[r²SCAN] Ca6Pt5Ag intermetallic (space group Cmmm): electrons per atom (filled shells, Pt 5d) = 9.5, band centre from the Fermi level (filled shells, Pt 5d) = -2.66 eV, electrons per atom (filled shells, Ag 4d) = 9.9, band centre from the Fermi level (filled shells, Ag 4d) = -5.17 eV
[r2SCAN+rVV10] C4H5DyN2O7S (space group P21/c): electrons per atom (filled shells, N 2p) = 3.6, band centre from the valence band top (filled shells, N 2p) = -5.21 eV, electrons per atom (filled shells, H 1s) = 0.5, band centre from the valence band top (filled shells, H 1s) = -7.41 eV, electrons per atom (filled shells, S 3p) = 1.2, band centre from the valence band top (filled shells, S 3p) = -7.01 eV